Calculated properties

Within DFT (r2SCAN), HfNiRhTi in F-43m is found to have a volume of 15.4 Å³ per atom. Within HISS+SOC, C3GeSi5Sn3 in Cm (ε_biax = -1.5% in the (001) plane) is found to have a volume of 17.4 Å³ per atom. Co5IrMo2 in Amm2 was studied in rev-vdW-DF2, where its volume equals 11.9 Å³ per atom. Li5O5Re in C2/m was studied in DFT (r2SCAN), where its volume equals 9.3 Å³ per atom.